Calculated properties

hexagonal Eu-Hg compound EuHg$_3$ [No. 194], 151Eu Mössbauer spectroscopy
functional: r2SCAN
Eu Mössbauer shift δ (w.r.t. EuF$_3$): -10.1 mm/s
quadrupole coupling eQV_zz at the Eu site: 1.79 mm/s
electric field gradient V$_{zz}$ at Eu: 1.42 ×10²¹ V/m²
asymmetry parameter of the electric field gradient at Eu: 0.00